Computed values

* NbPt2 (space group Immm), (001) surface: GGA-PBEsol work function Φ 5.33 eV
* orthorhombic ScB<sub>2</sub>C<sub>2</sub> (space group Pbam, No. 55), (010) slab, terminated by BC over BC: r²SCAN work function Φ 5.92 eV